Calculated properties

manganese chromium oxide (MnCrO3) (space group #9); r²SCAN; conventional cell volume (20 atoms): 197.0 Å³; volume per atom: 9.850 Å³
strontium bismuth oxide (Sr4Bi6O19) (space group #197); r2SCAN+rVV10; conventional cell volume: 892.6 Å³; number of atoms in the cell: 58
Ta-Pt compound Ta4Pt (space group #166); GGA-PBEsol; conventional cell volume (hexagonal axes, 15 atoms): 255.5 Å³; volume per atom: 17.03 Å³
TiNbGeSi3 (space group #5); r²SCAN; conventional cell volume: 176.5 Å³; number of atoms in the cell: 12
Hf-Ta-Ir-Zn compound HfTa2Ir3Zn6 (space group #35); GGA-PBEsol; conventional cell volume (24 atoms): 359.5 Å³; volume per atom: 14.98 Å³
Co-Rh-Al compound CoRhAl2 (space group #44); MACE-MPA-0 (machine-learned potential); conventional cell volume: 303.4 Å³; number of atoms in the cell: 24
In2AsSb (space group #122); GGA-PBEsol; conventional cell volume: 500.1 Å³; number of formula units Z: 4
strontium silver neptunium sulfide (Sr2AgNpS5) (space group #36); r²SCAN; conventional cell volume: 879.5 Å³; number of formula units Z: 4
low quartz (SiO2); SevenNet-0 (machine-learned potential); conventional cell volume: 120.3 Å³; number of atoms in the cell: 9; volume per atom: 13.37 Å³
SiGe7 (space group #8); GGA-PBE; conventional cell volume: 375.0 Å³; number of formula units Z: 2
Ca2MgI6 (space group P-31m); r²SCAN; conventional cell volume (Z = 1): 345.0 Å³
hexagonal GaP; r²SCAN; conventional cell volume: 80.95 Å³; number of formula units Z: 2; volume per atom: 20.24 Å³